When ScTe (P63/mmc) is measured, the density is 5.65 g/cm³ (hexagonal, 298 K). Within GGA-PBE, NiAs-type ScTe in P63/mmc is found to have a density of 5.57 g/cm³, a cohesive energy of 4.44 eV/atom and a states at Fermi level of 0.80 per eV per atom.
Within r²SCAN, CsY3S4 (cesium yttrium sulfide) in R-3m is found to have a density of 4.41 g/cm³, an energy above competing phases of 10 meV/atom, a cohesive energy of 5.30 eV/atom and a states at Fermi level of 0.34 per eV per atom.
OsGa3 intermetallic in P42/mnm was studied in GGA-PBE, where its density equals 9.04 g/cm³, its energy above competing phases equals -144 meV/atom and its cohesive energy equals 4.32 eV/atom.
Within r²SCAN, CuCd2GaTe4 in I-42m is found to have a density of 5.79 g/cm³, an energy above competing phases of 25 meV/atom and a cohesive energy of 2.68 eV/atom.
Within r²SCAN, NaCu2NbS4 (sodium copper niobium sulfide) in Ama2 is found to have a density of 3.22 g/cm³, an energy above competing phases of 24 meV/atom and a cohesive energy of 4.28 eV/atom.
Hg3Cl2 (mercury chloride) in C2/m was studied in r2SCAN+rVV10, where its density equals 8.46 g/cm³, its energy above competing phases equals 20 meV/atom and its cohesive energy equals 1.54 eV/atom.
Ba2GeTcO6 in Cmmm was studied in r2SCAN+rVV10, where its density equals 7.21 g/cm³, its energy above competing phases equals 70 meV/atom and its cohesive energy equals 5.67 eV/atom.
Within r²SCAN, CuFeCr4S8 (copper iron chromium sulfide) in F-43m is found to have a density of 3.99 g/cm³, an energy above competing phases of -20 meV/atom and a cohesive energy of 4.24 eV/atom.